Q: What does r²SCAN give for CsRhF6 (R-3, #148)?
A: The me* (DOS) is 17 m_0, the conduction band effective density of states Nc at 300 K is 1.8e+21 cm^-3, the CB1–CB2 separation within the CBM spin channel is 0.00 eV, the mh* is 29 m_0, the valence band DOS mass is 19 m_0 and the effective valence band density of states (300 K) is 2.1e+21 cm^-3.

Q: What does r²SCAN give for Ir2PtZn4 (Cmmm)?
A: The volume is 15 Å^3/atom.

Q: What does r²SCAN give for Ca2Ga3Al (Fmmm, #69)?
A: The unscreened Drude plasma frequency ħω_p is 4.30 eV, the lowest of the three principal unscreened plasma energies is 4.01 eV, the lowest volume plasmon energy Ep is 1.26 eV, the transparency bandwidth above the plasmon resonance is 0.00 eV, the solar absorptivity of the opaque material is 49 % and the luminous transmittance T_lum for a 10 nm thin film is 31 %.

Task: estimate the r2SCAN+U result for FeGa(BO3)2 (R-3, #148).
Answer: elastic stiffness constant C15 -7.3 GPa

Q: What does r2SCAN with HSE06's shift give for amorphous Ga0.85Si0.15O1.575 (remark: a learned potential made the glass)?
A: The RI at 633 nm is 1.821.

Q: What does DD-PBE0 give for BaO2 (C2/m, #12)?
A: The computed bandgap energy is 4.9 eV.

Task: estimate the r²SCAN result for Pd5InAl (P4/mmm, #123).
Answer: elastic stiffness constant C11 197 GPa, elastic stiffness constant C12 113 GPa, elastic stiffness constant C13 137 GPa, elastic stiffness constant C33 190 GPa, elastic stiffness constant C44 55.7 GPa and elastic stiffness constant C66 57.2 GPa

Q: What does r²SCAN give for Ho2Te4O11 (C2/c)?
A: The rms displacement u_rms of O along [100] at T = 298 K is 0.091 Å, the rms displacement of O along the b axis at 298 K is 0.096 Å and the u_rms,∥c(O, 298 K) is 0.103 Å.

Q: What does r2SCAN+SOC give for MgHgZn2Se4 (I-42m, #121)?
A: The intrinsic Seebeck coefficient along the a axis at 900 K is -552 uV/K and the Seebeck coefficient along c at zero doping and T = 900 K is -560 uV/K.

Task: estimate the r²SCAN result for olivine-type Mg2SiS4 (Pnma, #62) (at 300 kelvin).
Answer: median vg of heat-carrying phonons along the κ_max direction 2.6 km s⁻¹ and median lifetime of heat-carrying phonons along the direction of highest thermal conductivity 7.1 ps

Q: What does HSE06 give for the (001) Ca3Al2As4 surface (C2/c, #15) (half a layer of Ca termination above Al, from the bulk band edges)?
A: The conduction band minimum below the vacuum level is 2.2 eV.

Task: estimate the r²SCAN result for Pd5Al2 (Ibam, #72).
Answer: partial DOS of Pd 4d states at EF per eV and Pd atom 0.22 and partial DOS of Al 3p states at EF per eV and Al atom 0.29